Q: What does PBEsol give for Mg₄GeSe₅ (space group #87) (biaxial ε_∥ = +1.5%, (001) plane)?
A: The lowest optical-branch frequency at the BZ center (negative for an imaginary mode) is 76.53 cm-1.